First-principles data

ordered HgS0.75Te0.25 (Pmn21, no. 31) | r2SCAN+D4 | cell volume V (16 atoms): 445.6 Å³
W2N (ditungsten nitride) (I41/amd, no. 141) | r2SCAN+rVV10 | cell volume V: 143.5 Å³ | number of atoms in the cell: 12
HgBeO2 (I213) | r2SCAN+rVV10 | cell volume V: 630.7 Å³ | number of atoms in the cell: 48
BaGa2Ge2O8 (C2/c, no. 15) | r2SCAN | cell volume V (104 atoms): 1644 Å³
ZrIrZn intermetallic (Pnma, no. 62) | r2SCAN | cell volume V (Z = 4): 204.7 Å³
Pd5CuAl4 intermetallic (P4/mmm, no. 123) | r2SCAN | cell volume V: 139.7 Å³ | number of atoms in the cell: 10
monoclinic hafnium(IV) oxide (P21/c, no. 14) | PET-OMAD-S (machine-learned potential) | cell volume V: 135.9 Å³ | number of formula units Z: 4
SrRuFeGe2 (F222) | r2SCAN | cell volume V (20 atoms): 374.8 Å³
B1 yttrium(III) nitride | PBEsol | cell volume V (8 atoms): 114.5 Å³
NaSnFBr2 (P4/mmm, no. 123) | PET-MAD-S 1.6 (machine-learned potential) | cell volume V (Z = 1): 153.0 Å³ | volume per atom: 30.60 Å³
NaLiW2N2F8 (P1, no. 1) | r2SCAN | cell volume V: 199.1 Å³ | number of atoms in the cell: 14
yttrium ruthenium oxide Y3RuO7 (C2221, no. 20) | r2SCAN | cell volume V: 568.5 Å³ | number of atoms in the cell: 44